{"formula": "Ag2Sn3Pb", "sg": "Pn-3m", "case": "in the unit cell of Cu2Sn3Pb", "xc": "DFT (LDA)", "remark": "doubtful", "density of states within about 0.4 eV of the Fermi level [states/eV per atom]": 0.534}
{"formula": "Zr2Cu2P3", "sg": "P-1", "case": "P-site As (As_P) (next to 4 Cu and 3 Zr), site fraction 1/12", "xc": "HISS", "density of states within about 0.4 eV of the Fermi level [states/eV per atom]": 0.265}
{"formula": "MgLaSn", "sg": "P63/mmc", "case": "neutral Mg-site vacancy (V_Mg), simulation box of 36 atoms", "xc": "hybrid DFT (HSE06)", "density of states within about 0.4 eV of the Fermi level [states/eV per atom]": 0.423}
{"formula": "BaYAu2", "sg": "P4/mmm", "case": "Au-site Ag (Ag_Au), site fraction 1/16", "xc": "DFT (LDA)", "density of states within about 0.4 eV of the Fermi level [states/eV per atom]": 0.752}
{"formula": "HfPd6Zn5", "sg": "Cmmm", "case": "neutral Zn on the Pd site (Zn_Pd) (next to 2 Hf, 4 Pd and 6 Zn), simulation box of 36 atoms", "xc": "BEEF-vdW", "density of states within about 0.4 eV of the Fermi level [states/eV per atom]": 0.384}
{"formula": "MgSc4C2S", "sg": "P-6m2", "case": "neutral Sc-site vacancy (V_Sc) (6-fold site), simulation box of 32 atoms", "xc": "DFT (PBEsol)", "density of states within about 0.4 eV of the Fermi level [states/eV per atom]": 0.400}
{"formula": "Fe3CoIn4", "sg": "P4/mmm", "xc": "DFT (PBEsol)", "remark": "doubtful", "density of states within about 0.4 eV of the Fermi level [states/eV per atom]": 1.146, "spin polarisation near the Fermi level [%]": -53.01, "largest spin moment on one atom [μB]": 2.106}
{"formula": "FeTe", "sg": "P63/mmc", "experiment": "FeTe (P4/nmm): ordered moment 2 μB (for Fe, approximate value, slight excess Fe, neutron diffraction)", "xc": "DFT (r2SCAN)", "density of states within about 0.4 eV of the Fermi level [states/eV per atom]": 0.962, "spin polarisation near the Fermi level [%]": -50.34, "largest spin moment on one atom [μB]": 2.889}
{"formula": "IrBiO4", "sg": "C2/c", "xc": "DFT (r2SCAN)", "density of states within about 0.4 eV of the Fermi level [states/eV per atom]": 0.554}
{"formula": "Ag3GaAl2", "sg": "Pmmn", "xc": "optB86b-vdW", "density of states within about 0.4 eV of the Fermi level [states/eV per atom]": 0.248}
{"formula": "ZrNbAl6", "sg": "Amm2", "case": "in the unit cell of ZrNbZn6", "xc": "hybrid DFT (HSE06)", "density of states within about 0.4 eV of the Fermi level [states/eV per atom]": 0.414}
{"formula": "Sr2Mg2SiGe", "sg": "P4mm", "xc": "r2SCAN+SOC", "density of states within about 0.4 eV of the Fermi level [states/eV per atom]": 0.081}
{"formula": "Pt3Rh2Al", "sg": "Cmmm", "case": "in the unit cell of Pt3Cu2Al", "xc": "DFT (r2SCAN)", "density of states within about 0.4 eV of the Fermi level [states/eV per atom]": 1.094, "shear modulus (Hill average) [GPa]": 66.01, "Young's modulus (Hill average) [GPa]": 185.0, "Poisson's ratio (Hill average)": 0.401, "longitudinal speed of sound in a polycrystal [km/s]": 4.912, "transverse speed of sound in a polycrystal [km/s]": 1.995}
{"formula": "LuMgTi4Co6", "sg": "I4/mmm", "xc": "PBEsol+SOC", "density of states within about 0.4 eV of the Fermi level [states/eV per atom]": 0.769, "largest spin moment on one atom [μB]": 0.740, "largest orbital moment on one atom, in size [μB]": 0.029}
{"formula": "CuAu-I-type PtMn", "case": "+1.6% uniaxial deformation along [001]", "experiment": "unstrained PtMn (tetragonal, P4/mmm): ordered moment 4.3 μB (for Mn, 290 K)", "xc": "DFT (r2SCAN)", "remark": "doubtful: the run may have ended in a false, metastable or unconverged electronic or spin state", "density of states within about 0.4 eV of the Fermi level [states/eV per atom]": 0.351, "highest zone-centre vibration of the computed cell [cm⁻¹]": 218.8, "largest spin moment on one atom [μB]": 4.111}
{"formula": "Sc4IrPt2Zn", "sg": "R-3m", "xc": "r2SCAN+SOC", "density of states within about 0.4 eV of the Fermi level [states/eV per atom]": 0.490}
{"formula": "Y4Sb3S", "sg": "Cmmm", "case": "neutral Sb-site vacancy (V_Sb) (site 1 of 2), simulation box of 32 atoms", "xc": "HSE12", "density of states within about 0.4 eV of the Fermi level [states/eV per atom]": 0.271}
{"formula": "NbVMo4", "sg": "P21/m", "case": "+2.4% (001) biaxial strain, out-of-plane dimension fixed", "xc": "DFT (r2SCAN)", "density of states within about 0.4 eV of the Fermi level [states/eV per atom]": 0.594, "mean in-plane stress, positive in tension [GPa]": 11.82}
{"formula": "Ca3Pd6SnPb2", "sg": "Immm", "xc": "BEEF-vdW", "density of states within about 0.4 eV of the Fermi level [states/eV per atom]": 0.470}
{"formula": "Hf2Ge", "sg": "I4/mcm", "xc": "AM05", "remark": "doubtful", "density of states within about 0.4 eV of the Fermi level [states/eV per atom]": 0.440}
{"formula": "CsCl-type PdAl", "case": "Pd-site Hf (Hf_Pd), Hf doping level: 3.7%", "xc": "DFT (PBEsol)", "density of states within about 0.4 eV of the Fermi level [states/eV per atom]": 0.346}
{"formula": "Cr3WSb8", "sg": "P422", "case": "-1.2% biaxial strain in the (110) plane", "xc": "hybrid DFT (HSE06)", "density of states within about 0.4 eV of the Fermi level [states/eV per atom]": 0.406, "spin polarisation near the Fermi level [%]": 20.08, "largest spin moment on one atom [μB]": 4.118, "energy relative to the unstrained cell [meV/atom]": 3.100, "mean in-plane stress, positive in tension [GPa]": -1.882}
{"formula": "WNb3S7Te", "sg": "Pm", "case": "(001) in-plane biaxial strain of -1.2%", "xc": "vdW-DF-C09", "density of states within about 0.4 eV of the Fermi level [states/eV per atom]": 0.619}
{"formula": "TiMoSi", "sg": "Pnma", "xc": "DFT (LDA)", "density of states within about 0.4 eV of the Fermi level [states/eV per atom]": 0.535}
{"formula": "Sc2Pd2Ge3", "sg": "Cmcm", "case": "in the unit cell of Sc2Ni2Ge3", "xc": "hybrid DFT (HSE06)", "density of states within about 0.4 eV of the Fermi level [states/eV per atom]": 0.319}
{"formula": "Ti3Re8Al", "sg": "P3m1", "case": "+3% (0001) biaxial strain, out-of-plane dimension fixed", "xc": "DFT (r2SCAN)", "remark": "doubtful: the average over energy may be far from the value at the Fermi level itself, and can even change the other way", "density of states within about 0.4 eV of the Fermi level [states/eV per atom]": 0.801}
{"formula": "Sb2AsSe", "sg": "C2/m", "xc": "HSE12", "remark": "doubtful: the cells may differ in a second way, such as a distortion that only some of them made, so their differences needn't come from the stated change", "density of states within about 0.4 eV of the Fermi level [states/eV per atom]": 0.415}
{"formula": "Ti2TaNbSe8", "sg": "Cm", "xc": "GFN1-xTB (tight binding)", "density of states within about 0.4 eV of the Fermi level [states/eV per atom]": 1.186}
{"formula": "Ag5Pb2O6", "sg": "P-31m", "case": "Pb-site Sb (Sb_Pb), site fraction 1/4", "xc": "BLYP", "density of states within about 0.4 eV of the Fermi level [states/eV per atom]": 0.086}
{"formula": "InSnCu2", "sg": "P-6m2", "case": "(1,1) superlattice", "xc": "hybrid DFT (HSE06)", "density of states within about 0.4 eV of the Fermi level [states/eV per atom]": 0.295}
{"formula": "MoSn3S4Se4", "sg": "P3m1", "xc": "r2SCAN+rVV10", "density of states within about 0.4 eV of the Fermi level [states/eV per atom]": 0.308}
{"formula": "Lu2AlSn3O6", "sg": "C2/m", "xc": "MS-PBEl", "density of states within about 0.4 eV of the Fermi level [states/eV per atom]": 0.124}